C10H6N2O4S (#2)
functional: r2SCAN+rVV10
mean Bader basin volume (C): 9.3 Å³
mean Bader basin volume (H): 5.0 Å³
mean Bader basin volume (O): 17.2 Å³
mean Bader basin volume (N): 10.3 Å³
mean Bader basin volume (S): 23.3 Å³

Zr4Ti3Co2 (#12)
functional: r2SCAN meta-GGA
mean Bader basin volume (Zr): 21.4 Å³
mean Bader basin volume (Ti): 14.0 Å³
mean Bader basin volume (Co): 20.0 Å³

Hf4Nb2C3P3 (#15)
functional: r2SCAN meta-GGA
mean Bader basin volume (Hf): 11.9 Å³
mean Bader basin volume (Nb): 12.7 Å³
mean Bader basin volume (C): 13.7 Å³
mean Bader basin volume (P): 20.3 Å³

C12H11N3O3 (#2)
functional: r2SCAN+rVV10
mean Bader basin volume (C): 9.1 Å³
mean Bader basin volume (H): 6.3 Å³
mean Bader basin volume (O): 16.1 Å³
mean Bader basin volume (N): 15.5 Å³

LaMg2Pd2 (#139)
functional: r2SCAN meta-GGA
mean Bader basin volume (La): 23.5 Å³
mean Bader basin volume (Mg): 7.3 Å³
mean Bader basin volume (Pd): 34.7 Å³

Ba2AuGa7 (#115)
functional: r2SCAN meta-GGA
mean Bader basin volume (Ba): 25.9 Å³
mean Bader basin volume (Au): 26.4 Å³
mean Bader basin volume (Ga): 20.9 Å³

Ca3LaSe4 (#139)
functional: r2SCAN+rVV10
mean Bader basin volume (Ca): 14.1 Å³
mean Bader basin volume (La): 22.5 Å³
mean Bader basin volume (Se): 36.6 Å³

Cu4AgAu7 (#2)
functional: r2SCAN meta-GGA
mean Bader basin volume (Cu): 11.6 Å³
mean Bader basin volume (Ag): 14.9 Å³
mean Bader basin volume (Au): 18.1 Å³

Mn6CoRu (#65)
functional: r2SCAN meta-GGA
mean Bader basin volume (Mn): 12.5 Å³
mean Bader basin volume (Co): 14.2 Å³
mean Bader basin volume (Ru): 18.6 Å³

YMg2Pd9 (P4/mmm)
functional: r2SCAN meta-GGA
mean Bader basin volume (Y): 13.0 Å³
mean Bader basin volume (Mg): 5.4 Å³
mean Bader basin volume (Pd): 18.5 Å³

Mn2VF8 (I-42m)
functional: r2SCAN+U
mean Bader basin volume (Mn): 9.5 Å³
mean Bader basin volume (V): 6.7 Å³
mean Bader basin volume (F): 12.2 Å³

Ca8Sb5Br (#82)
functional: r2SCAN+rVV10
mean Bader basin volume (Ca): 15.5 Å³
mean Bader basin volume (Sb): 50.9 Å³
mean Bader basin volume (Br): 39.4 Å³

Ca4NiAg (#15)
functional: r2SCAN meta-GGA
mean Bader basin volume (Ca): 19.7 Å³
mean Bader basin volume (Ni): 41.2 Å³
mean Bader basin volume (Ag): 56.0 Å³

IrAgZn2 (P4/mmm)
functional: r2SCAN meta-GGA
mean Bader basin volume (Ir): 18.4 Å³
mean Bader basin volume (Ag): 17.4 Å³
mean Bader basin volume (Zn): 11.2 Å³

C6H18Mn2O16 (#2)
functional: r2SCAN+U+rVV10
mean Bader basin volume (Mn): 10.2 Å³
mean Bader basin volume (H): 2.0 Å³
mean Bader basin volume (C): 5.3 Å³
mean Bader basin volume (O): 16.7 Å³

K2N2Se (#15)
functional: r2SCAN+rVV10
mean Bader basin volume (K): 21.1 Å³
mean Bader basin volume (N): 15.4 Å³
mean Bader basin volume (Se): 44.6 Å³

Y3MnGa12 (#123)
functional: r2SCAN meta-GGA
mean Bader basin volume (Y): 15.2 Å³
mean Bader basin volume (Mn): 13.4 Å³
mean Bader basin volume (Ga): 19.5 Å³

Zr6NiAl2 (#189)
functional: r2SCAN meta-GGA
mean Bader basin volume (Zr): 18.7 Å³
mean Bader basin volume (Ni): 21.4 Å³
mean Bader basin volume (Al): 24.6 Å³

Mn3Fe5 (#25)
functional: r2SCAN meta-GGA
mean Bader basin volume (Mn): 12.4 Å³
mean Bader basin volume (Fe): 12.5 Å³

V5Cr6Al (#71)
functional: r2SCAN meta-GGA
mean Bader basin volume (V): 11.8 Å³
mean Bader basin volume (Cr): 14.5 Å³
mean Bader basin volume (Al): 12.3 Å³

La2Ni4AgAs3 (P-4m2)
functional: r2SCAN meta-GGA
mean Bader basin volume (La): 20.5 Å³
mean Bader basin volume (Ni): 13.6 Å³
mean Bader basin volume (Ag): 17.8 Å³
mean Bader basin volume (As): 19.9 Å³

Na2FeSe2 (Ibam)
functional: r2SCAN meta-GGA
mean Bader basin volume (Na): 10.0 Å³
mean Bader basin volume (Fe): 13.6 Å³
mean Bader basin volume (Se): 40.7 Å³

YMoO4 (#15)
functional: r2SCAN+U
mean Bader basin volume (Y): 11.9 Å³
mean Bader basin volume (Mo): 10.1 Å³
mean Bader basin volume (O): 12.8 Å³

Rh3ZnGa2 (#164)
functional: r2SCAN meta-GGA
mean Bader basin volume (Rh): 16.2 Å³
mean Bader basin volume (Zn): 10.2 Å³
mean Bader basin volume (Ga): 10.8 Å³